First-principles data

crystal & space group & method & magnetic moment [μB/formula unit] \\
\hline
Sr2PtSi3 & Fmmm & DFT-r2SCAN & 0.00 \\
BaAg2 & P6/mmm & DFT-r2SCAN & 0.00 \\
high-pressure delta-V2O5 & - & r2SCAN+U & 0.00 \\
Sr2GdTaO6 & C2/m & DFT-r2SCAN & 7.0 \\